Computed values

orthorhombic Ag2SnGeS4 in Pmn2_1, orthorhombic by r2SCAN meta-GGA => bulk over shear modulus 3.09, longitudinal sound speed 3.63 km/s, transverse sound speed 1.73 km/s, mean sound speed 1.94 km/s, Debye temperature 202 K, minimum lattice thermal conductivity 0.48 W/(m K)
trigonal Sn2AsTe in P-3m1, trigonal by r2SCAN+rVV10 (remark: metallic, and in good metals electrons carry most of the heat) => bulk over shear modulus 3.22, longitudinal sound speed 3.44 km/s, transverse sound speed 1.61 km/s, mean sound speed 1.81 km/s, Debye temperature 179 K, minimum lattice thermal conductivity 0.41 W/(m K)